According to r2SCAN + SOC, p-type transport in hexagonal Te₂Se (P6₃mc, No. 186) (remark: The undoped crystal's own electrons and holes change the coefficient by 10 μV/K or more up to 10¹⁹ per cm³ at 600 K and up to 10²⁰ at 900 K, and the second set's often at heavier doping and lower temperature too. Those values, of which some even have their sign reversed, hang on the gap, and on giving electrons and holes the same relaxation time. r2SCAN usually makes a gap too narrow. HSE06 gives these bands a gap of 0.41 eV) has a Seebeck coefficient at 900 K (doping 1e+18 per cm³) of -25 μV/K, a Seebeck coefficient at 900 K (doping 1e+19 per cm³) of 57 μV/K, a Seebeck coefficient at 900 K (doping 1e+20 per cm³) of 313 μV/K and a Seebeck coefficient at 900 K (doping 1e+21 per cm³) of 165 μV/K. According to HSE06 + SOC, mobile electrons in tetragonal La₅GaSe₈ (lanthanum gallium selenide) (I-4, No. 82) has a Seebeck coefficient at 900 K (doping 1e+18 per cm³) of -634 μV/K, a Seebeck coefficient at 900 K (doping 1e+19 per cm³) of -438 μV/K, a Seebeck coefficient at 900 K (doping 1e+20 per cm³) of -257 μV/K and a Seebeck coefficient at 900 K (doping 1e+21 per cm³) of -143 μV/K. According to HSE06 + SOC, p-type transport in monoclinic MgAl₄O₇ (magnesium aluminum oxide) (C2/c, No. 15) has a Seebeck coefficient at 900 K (doping 1e+18 per cm³) of 841 μV/K, a Seebeck coefficient at 900 K (doping 1e+19 per cm³) of 643 μV/K, a Seebeck coefficient at 900 K (doping 1e+20 per cm³) of 445 μV/K and a Seebeck coefficient at 900 K (doping 1e+21 per cm³) of 253 μV/K. According to HSE06 + SOC, p-type transport in langasite-type Ba₃Zn₃(TeO₆)(PO₄)₂ has a Seebeck coefficient at 900 K (doping 1e+18 per cm³) of 799 μV/K, a Seebeck coefficient at 900 K (doping 1e+19 per cm³) of 600 μV/K, a Seebeck coefficient at 900 K (doping 1e+20 per cm³) of 402 μV/K and a Seebeck coefficient at 900 K (doping 1e+21 per cm³) of 203 μV/K.